Calculations on Y4AuAl3 (Pmm2) with BEEF-vdW yield a cell volume V (8 atoms) of 196.2 Å³ and a volume per atom of 24.52 Å³. Calculations on Hf₂InTe₄ (P2/m) with HISS yield a cell volume of 237.6 Å³ and a number of formula units Z of 1. With r2SCAN, we obtain for ZnSiSb2 (I-42d) a volume of the unit cell (16 atoms) of 439.2 Å³ and a volume per atom of 27.45 Å³. Calculations on ZrTiSiGe (Pm) with PBEsol yield a unit cell volume of 132.2 Å³ and a number of atoms in the cell of 8.